* AcCuOTe [P4/nmm]: DFT-r2SCAN enthalpy of formation -2.08 eV/atom
* CuLiTe [F-43m]: DFT-r2SCAN enthalpy of formation -0.58 eV/atom
* Ca5AsN5 [Pbcm]: DFT-r2SCAN enthalpy of formation -0.95 eV/atom
* orthorhombic BeN2Si [Pna2_1]: BEEF-vdW enthalpy of formation -1.17 eV/atom
* NpCd11 [Pm-3m]: DFT-r2SCAN enthalpy of formation -0.10 eV/atom
* Al4N3P [Pmm2]: SCAN (remark: doubtful: it includes the strain energy of another functional's geometry) enthalpy of formation -1.24 eV/atom
* Ag2GaTe3 [Cc]: r²SCAN+rVV10 enthalpy of formation -0.17 eV/atom
* GaInSe2 [R3m]: DFT-PBEsol enthalpy of formation -0.39 eV/atom